Calculated properties

crystal & space group & system & theory & n at 589 nm (for ħω < direct Eg) & Δn at 589 nm (for hν < direct Eg) \\
\hline
Ba2HfSbO6 & Cmmm, No. 65 & gap: HSE06, wavelength: 589, thickness: 500 & r2SCAN with independent particles and HSE06's gap, at 589 nm & 2.32 & 0.279 \\